{"formula": "SrPbP2Se6", "sg": "Pc", "xc": "r2SCAN+rVV10", "net moment per formula unit [μB]": 0.00}
{"formula": "PbHgO3", "sg": "R-3c", "xc": "DFT (r2SCAN)", "net magnetic moment per f.u. [Bohr magnetons]": 0.00}
{"formula": "L10 FeAu", "xc": "DFT (r2SCAN)", "magnetic moment per formula unit [μB]": 3.1}
{"formula": "MgTi2Ni3", "sg": "P4/mmm", "xc": "DFT (r2SCAN)", "net magnetic moment [μB per formula unit]": 0.00}
{"formula": "Ga7AlAs8", "sg": "F-43m", "xc": "DFT (r2SCAN)", "total spin moment [μB per formula unit]": 0.00}
{"formula": "NiMn3Cr8S16", "sg": "R3m", "xc": "DFT (r2SCAN)", "magnetic moment [μB per formula unit]": 27.00}
{"formula": "Ca2V3O8", "sg": "C2/m", "xc": "PBE+U", "magnetic moment [μB/formula unit]": 3.00}
{"formula": "MgAlSbTe", "sg": "R3m", "xc": "r2SCAN+rVV10", "total magnetic moment per formula unit [μB]": 0.00}
{"formula": "NaTlS3", "sg": "Cmc21", "xc": "r2SCAN+rVV10", "net moment per formula unit [μB]": 0.00}
{"formula": "FeAl15Sb12As4", "sg": "R3m", "xc": "r2SCAN+rVV10", "net magnetic moment per f.u. [Bohr magnetons]": 0.00}
{"formula": "NbW2MoB4", "sg": "Amm2", "xc": "DFT (r2SCAN)", "magnetic moment per formula unit [μB]": 0.00}
{"formula": "Zr2Ru9AlC3", "sg": "Pmmm", "xc": "DFT (r2SCAN)", "total spin moment per formula unit [μB]": 0.00}
{"formula": "SrPtN", "sg": "P4/mmm", "xc": "DFT-PBE", "total magnetic moment [μB per formula unit]": 0.00}
{"formula": "Mn3Ge", "sg": "Pm-3n", "xc": "DFT (r2SCAN)", "remark": "doubtful; other calculations of this phase find no net moment", "total magnetic moment per formula unit [μB]": 11.16}
{"formula": "Zr4MnPd", "sg": "P4/mcc", "xc": "DFT (r2SCAN)", "total magnetic moment per formula unit [μB]": 0.00}
{"formula": "Li7LaGe2", "sg": "R-3m", "xc": "r2SCAN+rVV10", "magnetic moment per formula unit [μB]": 0.00}